Y2Cu(SO4)2(TeO3)2 [P-1], (011) surface, ending in half a plane of O over half a plane of S2O2, O, half a plane of O and Y, from the bulk band edges by r2SCAN -> surface electron affinity 6.95 eV
BeCdGeO4 [I-4] by PBEsol -> elastic stiffness constant C33 103.1 GPa, elastic stiffness constant C44 54.32 GPa, polycrystalline Poisson's ratio ν (Hill average) 0.307, longitudinal wave speed c_L in a polycrystal 5.660 km/s, v_t (polycrystal) 2.989 km/s, Θ_D (elastic) 434.7 K